DFT results

Task: estimate the DFT-r2SCAN result for Mg2Na3SbO6 in C2/m.
Answer: E_above_hull 0.0 meV atom⁻¹, atomisation energy per atom 4.44 eV/atom, mass density 4.23 g/cm^3 and DFT+SOC formation energy -2.246 eV/atom

Task: estimate the r²SCAN+rVV10 result for C10H16Br6In2P2 in Pm.
Answer: E_above_hull 64 meV atom⁻¹, atomisation energy per atom 4.08 eV/atom and mass density 2.60 g/cm^3

Q: What does r²SCAN+rVV10 give for Sn2CaSrS4 in P2/m?
A: The E_above_hull is 105 meV atom⁻¹, the atomisation energy per atom is 4.33 eV/atom, the mass density is 4.09 g/cm^3 and the DFT+SOC formation energy is -1.396 eV/atom.

Q: What does r²SCAN+rVV10 give for C6H4F2 in P21/c?
A: The E_above_hull is 263 meV atom⁻¹, the atomisation energy per atom is 5.13 eV/atom and the mass density is 1.61 g/cm^3.

Task: estimate the DFT-r2SCAN result for ReKRbH9 in Pnma.
Answer: E_above_hull 10 meV atom⁻¹, atomisation energy per atom 2.83 eV/atom, mass density 3.40 g/cm^3 and DFT+SOC formation energy -0.306 eV/atom

Q: What does DFT-r2SCAN give for IrMnTiSi in F-43m?
A: The E_above_hull is 80 meV atom⁻¹, the atomisation energy per atom is 5.66 eV/atom, the mass density is 10.55 g/cm^3 and the DFT+SOC formation energy is -0.731 eV/atom.

Task: estimate the r²SCAN+rVV10 result for Ba2SiTe4 in Pnma.
Answer: E_above_hull 52 meV atom⁻¹, atomisation energy per atom 3.99 eV/atom, mass density 5.20 g/cm^3 and DFT+SOC formation energy -1.225 eV/atom
Measurements on Ba2SiTe4 (monoclinic, P21/m) find a density of 5.22 g/cm³.

Q: What does DFT-r2SCAN give for Ru2PdRbO8 in C2/m?
A: The E_above_hull is 88 meV atom⁻¹, the atomisation energy per atom is 4.29 eV/atom and the mass density is 4.55 g/cm^3.